r²SCAN run on SrGa2Al2 (I4/mmm) finished: line resistivity at 8 nm linewidth and 300 K (square cross-section, r2SCAN with any spin-orbit coupling correction) = 38.9 μΩ·cm, Drude relaxation time at 300 K (r2SCAN, with any spin-orbit correction) = 9.8 fs, r2SCAN Ziman electron-phonon resistivity at 77 K, SOC-corrected where applicable = 4.36 μΩ·cm, intraband plasma energy at the r2SCAN level = 4.41 eV, (1/ρ)(dρ/dT) of the phonon-limited resistivity at 300 K in r2SCAN with any SOC correction = 0.362 % per K, maximum-to-minimum directional resistivity ratio from r2SCAN with any spin-orbit coupling correction = 2.80
r²SCAN run on Sc3CuO (Cmcm) finished: line resistivity at 8 nm linewidth and 300 K (square cross-section, r2SCAN with any spin-orbit coupling correction) = 82.2 μΩ·cm, Drude scattering time τ at 300 K = 8.37 fs, r2SCAN Ziman electron-phonon resistivity at 77 K, SOC-corrected where applicable = 13.49 μΩ·cm, intraband plasma energy at the r2SCAN level = 2.35 eV, (1/ρ)(dρ/dT) of the phonon-limited resistivity at 300 K in r2SCAN with any SOC correction = 0.380 % per K, maximum-to-minimum directional resistivity ratio from r2SCAN with any spin-orbit coupling correction = 3.73
r²SCAN run on ScZr3N4 (Pm-3m) finished: line resistivity at 8 nm linewidth and 300 K (square cross-section, r2SCAN with any spin-orbit coupling correction) = 20.2 μΩ·cm, Drude relaxation time at 300 K (r2SCAN, with any spin-orbit correction) = 6.5 fs, r2SCAN Ziman electron-phonon resistivity at 77 K, SOC-corrected where applicable = 0.96 μΩ·cm, r²SCAN intraband plasma frequency with spin-orbit coupling correction, if any = 7.72 eV, (1/ρ)(dρ/dT) of the phonon-limited resistivity at 300 K in r2SCAN with any SOC correction = 0.446 % per K, ρ_max/ρ_min over crystal directions = 1.00
r²SCAN run on B2 RuAl (Pm-3m) finished: line resistivity at 8 nm linewidth and 300 K (square cross-section, r2SCAN with any spin-orbit coupling correction) = 11.6 μΩ·cm, Drude scattering time τ at 300 K = 11.24 fs, r2SCAN Ziman electron-phonon resistivity at 77 K, SOC-corrected where applicable = 0.91 μΩ·cm, intraband plasma energy at the r2SCAN level = 8.02 eV, (1/ρ)(dρ/dT) of the phonon-limited resistivity at 300 K in r2SCAN with any SOC correction = 0.373 % per K, maximum-to-minimum directional resistivity ratio from r2SCAN with any spin-orbit coupling correction = 1.00
r²SCAN run on Ba4O3 (R-3m) finished: line resistivity at 8 nm linewidth and 300 K (square cross-section, r2SCAN with any spin-orbit coupling correction) = 87.8 μΩ·cm, Drude relaxation time at 300 K (r2SCAN, with any spin-orbit correction) = 10.4 fs, r2SCAN Ziman electron-phonon resistivity at 77 K, SOC-corrected where applicable = 14.73 μΩ·cm, r²SCAN intraband plasma frequency with spin-orbit coupling correction, if any = 2.38 eV, (1/ρ)(dρ/dT) of the phonon-limited resistivity at 300 K in r2SCAN with any SOC correction = 0.359 % per K, ρ_max/ρ_min over crystal directions = 3.27